SnCaBa2Se4 (P2/m) by r2SCAN+rVV10 => electron mass (along b) 0.39 m_e, electron mass (along [101]) 0.40 m_e, electron mass (along [10−1]) 0.64 m_e
AlN (R3m) by r2SCAN => electron mass (in the ab plane) 0.44 m_e, electron mass (along c) 0.60 m_e
tetragonal PdF2 by r2SCAN => electron mass (in the ab plane) 1.8 m_e, electron mass (along c) 2.0 m_e
C5H9Br3O2 (P21/m) by r2SCAN+rVV10 => electron mass (at 9° from c) 1.1 m_e, electron mass (at 9° from the normal to the bc plane) 2.4 m_e, electron mass (along b) 18 m_e
DyPrS3 (Pnma) by r2SCAN => electron mass (along b) 0.38 m_e, electron mass (along c) 0.39 m_e, electron mass (along a) 0.43 m_e
B3N3H3F3 (R-3c) by r2SCAN+rVV10 => electron mass (in the ab plane) 0.70 m_e, electron mass (along c) 0.43 m_e
AmAlSrO4 (I4mm) by r2SCAN => electron mass (in the ab plane) 8.5 m_e
CaSeO3·6H2O (R3) by r2SCAN+rVV10 => electron mass (in the ab plane) 5.7 m_e, electron mass (along c) 1.9 m_e
C11H17ClO3Pd (P-1) by r2SCAN+rVV10 => electron mass (at 11° from c) 3.1 m_e, electron mass (at 12° from a) 9.4 m_e
NpLiCsS3 (Cmcm) by r2SCAN+rVV10 => electron mass (along c) 2.8 m_e, electron mass (along a) 6.3 m_e
orthorhombic Mo3Y2O12 (Pbcn) by r2SCAN => electron mass (along b) 1.3 m_e, electron mass (along c) 1.3 m_e, electron mass (along a) 19 m_e
Cs2RbMgF5 (Immm) by r2SCAN => electron mass (along b) 0.47 m_e, electron mass (along a) 0.51 m_e, electron mass (along c) 0.85 m_e